First-principles data

## V$_{8}$Ru$_{4}$Pd$_{3}$ (I4/mmm)
r2SCAN meta-GGA results
mean atomic volume: 13.9 Å^3/atom

## MgZnSe$_{2}$ (I$\bar{4}$2d), fluorine substituting for selenium
r²SCAN+rVV10 with HSE06 band edges results
trap level E$_{t}$ − E$_{v}$ (+/−): 2.29 eV
trap depth E$_{c}$ − E$_{t}$ (+/−): 0.77 eV

## TlSH (Cmcm)
HSE06 hybrid DFT results
calculated smallest valence-to-conduction band separation at the same k-point: 1.72 eV
calculated fundamental gap including spin–orbit effects: 1.09 eV
calculated direct gap E$_{g}$,dir with spin-orbit coupling included: 1.57 eV

## MgPb$_{2}$ZnS$_{4}$ (I$\bar{4}$), at 1 GPa
DFT (PBEsol) results
D$_{calc}$: 5.790 g/cm^3
mean distance to the closest neighbouring atom: 2.469 Å
minimum first-shell coordination distance d$_{min}$ of Pb: 2.843 Å
first-shell Pb bond distance (max.): 2.886 Å

## Be$_{2}$GeSiN$_{4}$ (I$\bar{4}$)
HSE06 hybrid DFT results
calculated E$_{g}$: 4.72 eV

## Zr$_{5}$SnGe$_{2}$ (Fmmm), aluminum substituting for germanium, 1 in 8
DFT-LDA results
density of states N(E) averaged over approximately E$_{F}$ ± 0.4 eV: 1.000 states/eV per atom

## UO$_{2}$(NO$_{3}$)$_{2}$·6H$_{2}$O (Cmc2$_{1}$)
r²SCAN+rVV10 shifted to the HSE06 gap results
refractive index for 589 nm light polarised parallel to the a-axis: 1.62
real part of the refractive index for E ∥ b at 589 nm: 1.68
n (E ∥ c, λ = 589 nm): 1.59
measured: refractive index = 1.4967 (at 589 nm), refractive index = 1.4967 (orthorhombic, at 589 nm, single value listed)

## Al6Ge5 (R-3c)
G0W0 from r²SCAN (with r²SCAN's spin-orbit coupling added) results
smallest direct bandgap in single-shot GW (G₀W₀) with spin–orbit effects: 1.09 eV
calculated difference between the direct and fundamental band gaps (G0W0+SOC): 0.28 eV

## Cu3SbS2 (C2/m)
HSE06 hybrid DFT results
calculated E$_{g}$: 0.00 eV

## Ru₂TbSi₂ (I4/mmm, tetragonal)
r2SCAN meta-GGA results
shear elastic modulus: 88 GPa
Young's modulus E: 223 GPa

## Ba$_{6}$ZnRu$_{2}$O$_{12}$ (C2/m), at 300 K
r2SCAN meta-GGA results
phonon frequency below which 50% of the heat is carried for a grain size of 100 nm: 57 1/cm
phonon frequency below which 90% of the heat is carried for a grain size of 100 nm: 213 1/cm

## AgTi (P$\bar{6}$m2)
r2SCAN meta-GGA results
ρ(300 K): 69.8 uOhm cm